According to r2SCAN meta-GGA, PaSiSe (Immm) has a total spin moment per formula unit of 0.00 μB.
According to r2SCAN+rVV10, NH$_4$BF$_4$ (F$\bar{4}$3m) has a total spin moment per formula unit of 0.00 μB.